Q: What does DFT (r2SCAN) give for MgNiGa [Imma, orthorhombic]?
A: The volume-specific absorption cross-section σ$_{abs}$/V of a small sphere in H₂O (400–700 nm) is 17 μm²/μm³ and the volume-specific absorption cross-section σ$_{abs}$/V of a small sphere in H₂O (700–1350 nm) is 4.6 μm²/μm³.

Q: What does DFT (r2SCAN) give for Zr$_3$Zn$_2$Al [P4/mmm, tetragonal]?
A: The volume-specific absorption cross-section σ$_{abs}$/V of a small sphere in H₂O (400–700 nm) is 15 μm²/μm³ and the volume-specific absorption cross-section σ$_{abs}$/V of a small sphere in H₂O (700–1350 nm) is 5.7 μm²/μm³.